Calculated properties

| Compound | Space group | System | Functional | Remark | Result |
|---|---|---|---|---|---|
| PdTi2S4 | No. 227 | - | r2SCAN | - | calculated energy band gap 0.00 eV |
| Na2SO4-V | - | conduction electrons | HSE06 + SOC | - | highest power factor normalised by the relaxation time at 300 K 3.0 ×10¹⁰ W/(m K² s); highest power factor normalised by the relaxation time at 600 K 8.5 ×10¹⁰ W/(m K² s); highest power factor normalised by the relaxation time at 900 K 15 ×10¹⁰ W/(m K² s) |
| MgRh2RuO6 | No. 146 | - | r2SCAN | - | phonon band center 391 1/cm; Debye temperature from the mean lattice vibrational frequency 751 K; maximum phonon gap 31 1/cm; ZPE 72.8 meV per atom; constant-volume specific heat (Cv, 298 K) 0.429 J g⁻¹ K⁻¹ |
| Nb2GeSiSb2 | P-4m2 | (101) surface, ending in Sb over Ge and, on the other side, ending in Sb over Si | r2SCAN | - | mean E_surf 1.57 J m⁻²; average tensile surface stress (τ11 + τ22)/2 1.9 N/m |
| LaMgSn | No. 62 | - | r2SCAN | - | bulk resistivity times mean free path along the axis where the product is largest 49.7 ×10⁻¹⁶ Ω m²; current spin polarisation P 25 % |
| Cs2Ac2PuO6 | No. 12 | - | HSE06 | - | calculated energy band gap 3.21 eV |
| Ag2SnTe2S | No. 36 | (100) face, Te-terminated, with Ag beneath | r²SCAN+rVV10 | - | surface energy σ 0.23 J m⁻² |
| Ca3Fe2Si4O14 | No. 15 | - | r²SCAN+U | - | elastic stiffness constant C11 145 GPa; elastic stiffness constant C12 59.2 GPa; elastic stiffness constant C13 71.1 GPa; elastic stiffness constant C22 176 GPa; elastic stiffness constant C23 75.7 GPa; elastic stiffness constant C33 219 GPa |
| C4O2Te4 | No. 14 | - | LDA | doubtful: it includes the strain energy of another functional's geometry | ΔEf 0.27 eV atom⁻¹ |
| BaAs2O6 | C2/c | - | r²SCAN+D3(BJ) | - | calculated largest energy gap near the Fermi level 3.876 eV; calculated HOMO-LUMO energy gap ΔEHL 3.876 eV |
| Mg2SiSe4 | No. 62 | - | r2SCAN | - | shear modulus 26.6 GPa; modulus of elasticity 67.6 GPa; Poisson ratio 0.27; density 3.97 g/cc; K 48.4 GPa; universal elastic anisotropy index 0.31 |
| In4Te3 | No. 166 | - | r²SCAN, from the Fermi surface | - | average plasma frequency (r2SCAN) 4.87 eV |
| ScHf3C2S2 | P3m1 | - | r2SCAN | - | K0 169 GPa |
| Mn4HgSeTe4 | No. 82 | - | MACE-MPA-0 (machine-learned potential) | not the ground state; without LO-TO splitting | top zone-centre optical mode 185 1/cm |
| Ca(HSeO3)2·H2O | No. 2 | free holes | r²SCAN + SOC | The holes are so heavy that they may hop rather than move in bands, which the calculation assumes | Seebeck coefficient at 600 K and a carrier concentration of 1e+18 cm⁻³ 761 μV/K; Seebeck coefficient at 600 K and a carrier concentration of 1e+19 cm⁻³ 562 μV/K; Seebeck coefficient at 600 K and a carrier concentration of 1e+20 cm⁻³ 363 μV/K; Seebeck coefficient at 600 K and a carrier concentration of 1e+21 cm⁻³ 157 μV/K |
| Sc3RhGaAl2Si2 | No. 38 | - | r2SCAN | - | K0 118 GPa |
| film of Ti5Ge3 on O-terminated diamond(001) | - | - | r2SCAN | - | areal energy density of the interface -4.92 J m⁻² |
| Li3Sc3HfSe8 | No. 166 | - | r2SCAN | - | mean Bader effective charge QB of Li 0.91 e; mean Bader effective charge QB of Sc 1.81 e; mean Bader effective charge QB of Hf 2.12 e; mean Bader effective charge QB of Se -1.28 e |
| Zr2Ir3In2 | R-3m | - | Eliashberg theory (on r²SCAN's linear response, with PBEsol's spin-orbit correction) | - | linear specific heat coefficient γel (r2SCAN, incl. any SOC correction) 5.18 mJ/(mol K²); anisotropic Eliashberg Tc (r2SCAN, with any spin-orbit correction) 0.0 K; r2SCAN e-ph coupling parameter λ (incl. SOC correction, if any) 0.16; Tc from the isotropic Eliashberg equations using r2SCAN with any SOC correction applied 0.0 K; λ⟨ω²⟩ 39.9 meV²; logarithmic average phonon frequency ω_log in r2SCAN, including any spin-orbit correction 12.7 meV |
| CdZn4Se4Te | No. 160 | pressurized to 1.5 GPa | HSE06 | - | calculated energy band gap 0.70 eV |
| Nb14WGe | No. 65 | - | r2SCAN | - | hyperbolic bandwidth 0.00 eV; interband ε2 averaged over 800–2500 nm 56 |
| AgBr7 | No. 2 | - | r²SCAN+rVV10 | - | hole effective mass mh* at 7° to the [110] axis 1.6 m_0; hole effective mass mh* at 17° to the [1−1−1] axis 2.6 m_0; hole effective mass mh* at 15° to the [1−11] axis 5.2 m_0 |
| cubic Ca3N2 | - | at 600 kelvin | r2SCAN | - | cutoff frequency for 90% of the phonon heat transport 155 1/cm |
| Ba3Sn2Sb2 | C2/m | - | HSE06 | - | calculated Eg^dir 0.18 eV; calculated SOC-corrected band gap 0.05 eV; calculated lowest direct bandgap including spin-orbit interaction 0.05 eV |